Simulation summary

* Ag2Mg9Sr [I4_1/amd]: r²SCAN nearest-neighbour Mg–Ag distance 2.88 Å, nearest-neighbour Sr–Mg distance 3.74 Å
* HfSrAs2 [R3m]: r²SCAN+rVV10 nearest-neighbour Hf–As distance 2.73 Å, nearest-neighbour Sr–As distance 3.07 Å